[r2SCAN+U+rVV10] KV3Si6O17 (C2/m): formation energy = -2.87 eV/atom
[r2SCAN+rVV10] intermetallic CuCd (Pm-3m): formation energy = 0.05 eV/atom
[HSE06 hybrid DFT] Mg3MoN4 (Pmn21): formation energy = -0.84 eV/atom
[r2SCAN meta-GGA] Sc6Fe8Ga2B32O (Cm), no spin: formation energy = -0.41 eV/atom
[r2SCAN meta-GGA] C40 CrSi2 (P6222): formation energy = -0.25 eV/atom; vs measured: formation enthalpy -83.7 kJ/mol (298 K, Knudsen effusion mass spectrometry)
[r2SCAN meta-GGA] Sc3CoRh2 (P4/mmm): formation energy = -0.82 eV/atom
[WC] Na2LiSbTe4 (I-4) (remark: doubtful: it includes the strain energy of another functional's geometry): formation energy = -0.46 eV/atom
[r2SCAN meta-GGA] Zr4InSiC2 (P-6m2): formation energy = -0.83 eV/atom